DFT results

amorphous Al₁₈.₁₈O₆₃.₆₄Zr₁₈.₁₈, substitutional Pt on the Al site, mean over sites, Fermi level at the valence band's top, against fcc Pt and fcc Al / r2SCAN (remark: the same calculation in HSE06 failed its lab check; a learned potential made the glass) / defect formation energy E_f in the +1 charge state 6.59 eV / defect formation energy E_f in the 0 charge state 8.17 eV / defect formation energy E_f in the -1 charge state 9.61 eV / defect formation energy E_f in the -2 charge state 12.87 eV / defect formation energy E_f in the -3 charge state 15.72 eV